Simulation summary

Compound, Symmetry, System, Method, Remark, Result
YAuSi₂, P2₁/m, -, DFT (r2SCAN), -, D(E_F) with spin-orbit interaction 0.16 per eV per atom
ZrNiCuAl, P-6m2, -, vdW-DF3-opt1, -, density of states N(E) averaged over approximately E_F ± 0.2 eV 0.630 states/eV per atom
Hf₆C₅, C2/m, -, DFT (r2SCAN), -, phonon-limited resistivity at room temperature along the most conductive direction (r2SCAN) 14.78 μΩ cm
Y2CrSbO7, Imma, at 600 K, r2SCAN+U, -, phonon thermal conductivity in the a direction inside one 100 nm grain 1.9 W/(m·K); intragrain lattice thermal conductivity along b for a grain size of 100 nm 2.1 W/(m·K); lattice thermal conductivity along the c axis within a single 100 nm grain 1.8 W/(m·K)
Zr₈Si, I4/mmm, -, DFT (r2SCAN), -, density of states at the Fermi energy 0.88 per eV per atom
MgZrF₆, R-3, -, revPBE0+SOC, -, volume 16.3 Å3/atom
Y2Au3Ga4Al, P-4m2, -, DFT (r2SCAN), -, CIELAB lightness L* 78; redness (a*) -1; b* coordinate in CIELAB colour space 4; C* (CIELAB color) 4
CsIF, I4/mmm, -, DFT (LDA), -, volume 30.9 Å3/atom
CsCl-type ScIr, -, -, DFT-PBEsol, -, G 74 GPa; modulus of elasticity 197 GPa
KFeF4, Cmcm, -, r2SCAN+U, -, potassium electric field gradient (V_zz) -1.67 ×10²¹ V/m²; EFG asymmetry (K) 0.91; K quadrupolar coupling constant C_Q (absolute value) 2.44 MHz; maximum potassium nuclear quadrupole resonance (NQR) frequency 1.38 MHz; iron electric field gradient (V_zz) -7.35 ×10²¹ V/m²; EFG asymmetry (Fe) 0.01
ZrSn2PtSe8, P2/m, -, DFT (LDA), doubtful: it includes the strain energy of another functional's geometry, formation energy -0.54 eV per atom
Ba₂Mg₁₂Sn₇, P-3, -, hybrid DFT (HSE06), -, calculated bandgap energy 0.13 eV